Crystal; Space group; Case; Theory; Volume change [%]
BaAl2ZrO6; R32; at 3 GPa; r2SCAN; -1.612
rhombohedral ZnSiN2; R-3m; at p = 2 GPa; PBEsol; -0.782
Y2Ni3ZnGe4; P-4m2; at 8 GPa; r2SCAN; -5.582
rhombohedral In3Al4P4As3; R3m; at p = 1 GPa; HSE06; -1.300
rhombohedral AlBN2; R3m; at p = 3 GPa; r2SCAN; -1.111
rhombohedral BaSrS2O8; R-3; at p = 5 GPa; HSE06; -8.668
tetragonal Ba2SrRuS6; I4/m; at p = 1.5 GPa; PBEsol; -2.357
tetragonal Zr2RuPt3Si4; P-4m2; at p = 15 GPa; r2SCAN; -6.304
Cd2ZnSe3; I-4m2; at 1.5 GPa; r2SCAN; -2.488